Simulation summary

FePd8 (I4/mmm) by PBEsol => ρ_el-ph (T = 300 K, lowest-resistivity direction) 5.65 μΩ-cm